Calculated properties

At the GGA-PBEsol level, BiAlO₃ in Cm shows a volume of the unit cell of 117.5 Å³ and a number of atoms in the cell of 10.

According to r2SCAN+SOC, ZrAgIn in Cmcm has a volume of the unit cell (Z = 4) of 244.9 Å³.

According to r2SCAN meta-GGA, Ta₅B₂P in I4/mcm has a volume of the unit cell (Z = 4) of 436.2 Å³ and a volume per atom of 13.63 Å³.

At the r2SCANh level, KGe₂N₃ in Cmc2₁ shows a volume of the unit cell of 310.3 Å³ and a number of atoms in the cell of 24.